{"compound": "Pd4AgAu", "space_group": "Cmmm, orthorhombic", "method": "r2SCAN", "states at the Fermi level [per eV per atom]": 0.96}
{"compound": "Sc5Ga2Sn2", "space_group": "Cmce", "method": "r2SCAN", "states at the Fermi level [per eV per atom]": 0.50}
{"compound": "CeMnNi4", "space_group": "F-43m, cubic", "method": "r2SCAN", "states at the Fermi level [per eV per atom]": 0.45}
{"compound": "HfMoCu", "space_group": "P4/nmm, tetragonal", "method": "r2SCAN", "states at the Fermi level [per eV per atom]": 0.42}
{"compound": "Sc4Nb2In3C3", "space_group": "C2/c, monoclinic", "method": "r2SCAN", "states at the Fermi level [per eV per atom]": 0.49}
{"compound": "RuPdZnGa", "space_group": "Pmmm, orthorhombic", "method": "r2SCAN", "states at the Fermi level [per eV per atom]": 0.33}
{"compound": "NbRh2Au", "space_group": "Pmmn", "method": "r2SCAN", "states at the Fermi level [per eV per atom]": 0.60}
{"compound": "Ti2VB2", "space_group": "Immm", "method": "r2SCAN", "states at the Fermi level [per eV per atom]": 0.58}
{"compound": "Ba2NiRhSi2", "space_group": "P-4m2, tetragonal", "method": "r²SCAN+rVV10", "states at the Fermi level [per eV per atom]": 0.47}
{"compound": "ZrCo3B", "space_group": "Pm-3m, cubic", "method": "r2SCAN", "states at the Fermi level [per eV per atom]": 0.28}
{"compound": "Ba2Pd4InSn3", "space_group": "P-4m2", "method": "r2SCAN", "states at the Fermi level [per eV per atom]": 0.66}
{"compound": "SrAgTe2Se4", "space_group": "I-42m, tetragonal", "method": "r²SCAN+rVV10", "states at the Fermi level [per eV per atom]": 0.28}
{"compound": "Ti3Fe4As4", "space_group": "Pm", "method": "r2SCAN", "states at the Fermi level [per eV per atom]": 0.40}
{"compound": "VCo2Zn", "space_group": "P4/mmm, tetragonal", "method": "r2SCAN", "states at the Fermi level [per eV per atom]": 0.61}
{"compound": "Au3ZnGa", "space_group": "P21/m, monoclinic", "method": "r2SCAN", "states at the Fermi level [per eV per atom]": 0.24}
{"compound": "Sc2Pd2Ge3", "space_group": "Cmcm, orthorhombic", "method": "r2SCAN", "states at the Fermi level [per eV per atom]": 0.51}
{"compound": "Sc2ZrFe", "space_group": "Cmcm", "method": "r2SCAN", "states at the Fermi level [per eV per atom]": 0.75}
{"compound": "Au5ZnBi", "space_group": "P4/mmm, tetragonal", "method": "r2SCAN", "states at the Fermi level [per eV per atom]": 0.28}
{"compound": "MgZrRuPt", "space_group": "F-43m, cubic", "method": "r2SCAN", "states at the Fermi level [per eV per atom]": 0.13}
{"compound": "Co2TaAl", "space_group": "Fm-3m, cubic", "method": "r2SCAN", "states at the Fermi level [per eV per atom]": 0.19}
{"compound": "ordered Hf0.75Zr0.25V2", "space_group": "P3m1, trigonal", "method": "r2SCAN", "states at the Fermi level [per eV per atom]": 1.30}
{"compound": "Ti3Pd12Ag", "space_group": "P4/mmm, tetragonal", "method": "r2SCAN", "states at the Fermi level [per eV per atom]": 0.42}
{"compound": "CaMg6Zn6", "space_group": "Immm, orthorhombic", "method": "r2SCAN", "states at the Fermi level [per eV per atom]": 0.30}
{"compound": "CuMg2Se3", "space_group": "P63/mcm, hexagonal", "method": "r2SCAN", "states at the Fermi level [per eV per atom]": 0.39}